Simulation summary

According to r2SCAN meta-GGA, chalcopyrite copper aluminum selenide has a unit cell volume of 345.6 Å³ and a number of formula units Z of 4.

According to r2SCAN meta-GGA, Au4 Hf1 Y1 in P4/mmm has a unit-cell volume of 117.0 Å³ and a number of atoms in the cell of 6.

At the TM level, Ca2 Ga3 Ir4 Zn1 in P-4m2 (remark: doubtful: the cell isn't fully relaxed) shows a volume of the conventional unit cell of 178.2 Å³, a number of formula units Z of 1 and a volume per atom of 17.82 Å³.

According to DFT (PBEsol), Ti4SnC2Se in P-6m2 has a cell volume of 110.4 Å³ and a number of formula units Z of 1.